Computed values

At the HSE06 with spin–orbit coupling level, conduction-band electrons in V$_{2}$O$_{5}$ (Cc) shows a Seebeck coefficient at 900 K (doping 1e+18 per cm³) of -702 μV/K, a Seebeck coefficient at 900 K (doping 1e+19 per cm³) of -504 μV/K, a Seebeck coefficient at 900 K (doping 1e+20 per cm³) of -308 μV/K and a Seebeck coefficient at 900 K (doping 1e+21 per cm³) of -129 μV/K.
According to r2SCAN+U, Ac$_{4}$Co$_{3}$FeO$_{12}$ (P$\bar{1}$) has a nearest neighbours (Co–O) of 1.90 Å, a nearest neighbours (Fe–O) of 1.98 Å and a nearest neighbours (Ac–O) of 2.64 Å.
According to r2SCAN+rVV10, Pb(111) on YF3(111) (β-YF3 structure) has a spacing of 2.50 Å.
According to r2SCAN, CsHgAsO$_{4}$ (P2$_{1}$/m) has a formation energy of -1.31 eV per atom.
According to r2SCAN, Ta$_{2}$Mn$_{3}$Co (R$\bar{3}$m) has a formation energy of -0.12 eV per atom.
According to r2SCAN+rVV10, Sr$_{3}$SnN (P$\bar{1}$) has an energy above hull of 87 meV/atom, a cohesive energy of 3.56 eV/atom, a density of 4.42 g/cm³ and a formation energy with spin-orbit coupling of -0.741 eV/atom.
According to HSE06, a F-for-O substitution in α-Li$_{5}$AlO$_{4}$ (8c lattice site at (0.23, 0.24, 0.75) in reduced coordinates) (remark: further charges may be stable) has a transition level above valence band (+1/-1) of 5.64 eV and a transition level below conduction band (+1/-1) of 0.99 eV.
At the PBEsol level, ordered Sr$_{2.5}$Ca$_{0.5}$Ag$_{2}$Zn (C2/m) (remark: without LO-TO splitting) shows a highest zone-center phonon of 160 cm⁻¹.
At the PBEsol level, In2SnC (P63/mmc) shows a bulk modulus of 76 GPa.
At the r2SCAN+rVV10 level, the orthorhombic Mo$_{2}$C (010)/monoclinic Pd$_{5}$B$_{2}$ (11$\bar{1}$) interface shows a work of separation of 3.73 J/m², a shortest distance across of 1.56 Å and a contact potential of -0.41 eV.
According to r2SCAN+rVV10, C$_{16}$H$_{17}$CuNO$_{4}$S (P$\bar{1}$) has an electron density of states mass of 16 m_e, an effective density of conduction states at 300 K of 1.6e+21 per cm³, a distance to the next conduction band of its spin of 1.52 eV, a hole mass of 7.1 m_e, a hole density of states mass of 5.9 m_e and an effective density of valence states at 300 K of 3.6e+20 per cm³.
According to r2SCAN, Co$_{3}$InC (Pm$\bar{3}$m) has a magnetisation of 0.62 T and a spin polarisation at Fermi level of -1 %.
At the r2SCAN+rVV10 level, Bi$_{2}$Sb$_{3}$ (Cm) shows a states at Fermi level with spin-orbit coupling of 0.04 per eV per atom.
According to B3LYP, SiSe (Cmcm) has a magnetic moment of 0.00 μB per atom.
According to r2SCAN+rVV10, TiPtBi (R$\bar{3}$m) has an interband ε2 (3 eV) of 18 and an interband ε2 (5 eV) of 11.
According to HSE06, a Nb-for-Zr substitution in orthorhombic PbZrO$_{3}$ has a zero phonon line (hole capture at charge 0) of 3.26 eV, a relaxation energy (hole capture at charge 0) of 0.97 eV, a mean phonon energy (hole capture at charge 0) of 79 meV, a lower bound on the Huang Rhys factor (hole capture at charge 0) of 12.2, a classical barrier to nonradiative capture (hole capture at charge 0) of 1.37 eV and an emission peak if radiative (hole capture at charge 0) of 2.30 eV.
At the r2SCAN level, Sc$_{6}$RuGa$_{5}$ (Cmmm) shows an interband ε2 (0.5 eV) of 32, an interband ε2 (0.75 eV) of 32, an interband ε2 (1 eV) of 30, an interband ε2 (1.25 eV) of 39, an interband ε2 (1.5 eV) of 36 and an interband ε2 (2 eV) of 24.
According to PBEsol, MgNb$_{2}$S$_{6}$ (C2/m) has a density of 2.971 g/cm³, a mean distance to the nearest neighbour of 2.294 Å, a lattice constant a of 12.01 Å, a lattice constant b of 4.366 Å, a lattice constant c of 8.714 Å and a β of the conventional cell of 100.0 °.
At the r2SCAN level, NaNbO$_{3}$ (I4$_{1}$) shows a density of 3.38 g/cm³, an energy above competing phases of 207 meV/atom and a cohesive energy of 5.74 eV/atom. In the lab, NaNbO3 (orthorhombic, Pbcm) shows a density of 4.55 g/cm³.
According to WC, MoAu$_{4}$ (C2/m) has a density of states within about 0.4 eV of the Fermi level of 0.835 states/eV per atom and a largest spin moment on one atom of 1.226 μB.
According to r2SCAN, Ba2LuAuO6 (Fm-3m) has an energy above hull of 0.0 meV/atom, a cohesive energy of 5.21 eV/atom, a density of 8.56 g/cm³ and a formation energy with spin-orbit coupling of -2.346 eV/atom.
According to r2SCAN+rVV10, Ba$_{2}$PtCu (R3m) has an elastic constant (C11) of 55.6 GPa, an elastic constant (C12) of 25.6 GPa, an elastic constant (C13) of 6.7 GPa, an elastic constant (C33) of 25.3 GPa, an elastic constant (C44) of 1.9 GPa and an elastic constant (C14) of 1.0 GPa.
According to PET-OMat-S (machine-learned potential), Sc$_{2}$AgAl (P4/mmm) has a shear modulus (Hill average) of 35.84 GPa, a Young's modulus (Hill average) of 93.10 GPa, an elastic constant C11 of 102.6 GPa, an elastic constant C12 of 51.55 GPa, an elastic constant C13 of 72.79 GPa and an elastic constant C33 of 100.9 GPa.
According to r2SCAN+U, Fe$_{2}$SiO$_{4}$ olivine (temp. 300 K) has a frequency below which heat is carried (50%) of 75 cm-1 and a frequency below which heat is carried (90%) of 214 cm-1.